DFT results

- wurtzite GaN, complex formed by a Be interstitial defect and P substituting for N: HSE06 hybrid DFT (remark: the host may rearrange around P_N–Be_i(0)) metastable transition level above valence band (+1/0) 2.92 eV, metastable transition level below conduction band (+1/0) 0.28 eV
- ZnCrIrO6 (P42nm): r2SCAN meta-GGA mean on site force constant (Zn) 150 N/m, mean on site force constant (Cr) 274 N/m, mean on site force constant (Ir) 706 N/m, mean on site force constant (O) 216 N/m
- InAl3P4 (Pmm2): HSE06 hybrid DFT volume 21.6 Å³/atom
- La4Bi2Sb (I-42d): r2SCAN+rVV10 mean Bader charge (La) 1.29 e, mean Bader charge (Bi) -1.68 e, mean Bader charge (Sb) -1.80 e
- HfNb2Mo3 (P4/mmm): r2SCAN meta-GGA resistivity times mean free path along worst axis 9.33 ×10⁻¹⁶ Ω m²
- CrC2 (P6/mmm): r2SCAN meta-GGA (remark: not the ground state) calculated band gap 0.00 eV
- Zr4NiCu (P4/mmm): r2SCAN meta-GGA (remark: without LO-TO splitting) top optical phonon 225 cm-1
- Hf3Ti2In (Cmmm), pressurized to 3 GPa: r2SCAN meta-GGA (remark: without LO-TO splitting) top optical phonon 236 cm-1
- NASICON NaZr2(PO4)3: r2SCAN meta-GGA energy above hull 0.0 meV/atom, cohesive energy 6.10 eV/atom, density 3.17 g/cm³; vs observed: density 3.2 g/cm³ (ceramic, X-ray density, XRD Rietveld refinement)
- CuAu3 (I4/mmm): r2SCAN meta-GGA states at the Fermi level per eV per atom of its element (Cu 3d) 0.094, states at the Fermi level per eV per atom of its element (Au 5d) 0.080
- ScGaS3 (Pnma), temperature: 300 K: r2SCAN meta-GGA median speed (heat carriers along the best direction) 2.2 km/s, median lifetime (heat carriers along the best direction) 25 ps
- Ce(TeO3)2 (P21/c): r2SCAN meta-GGA shear modulus 27.0 GPa, Young's modulus 67.9 GPa, Poisson ratio 0.26, density 5.86 g/cm³, hydrostatic bulk modulus 43.8 GPa, universal anisotropy index 0.58
- SrAgScTe2Se (Cmcm): r2SCAN+SOC r2SCAN gap with the coupling 0.66 eV
- InGa3N4 (Cm): r2SCAN meta-GGA electron density of states mass 0.14 m_e, effective density of conduction states at 300 K 1.4e+18 per cm³, distance to the next conduction band 2.59 eV, hole mass 1.0 m_e, hole density of states mass 1.4 m_e, effective density of valence states at 300 K 4.1e+19 per cm³
- GaAl7As4Sb4 (R3), neutral antisite Ga on the As sublattice (next to 3 Al and 1 Ga), simulation box of 32 atoms: LAK calculated gap between filled and empty levels 0.000 eV
- Ca2Ag3Au (Cm): r2SCAN meta-GGA elastic constant (C44) 19.8 GPa, elastic constant (C55) 24.2 GPa, elastic constant (C66) 16.9 GPa, elastic constant (C15) 6.4 GPa, elastic constant (C25) 18.9 GPa, elastic constant (C35) 1.5 GPa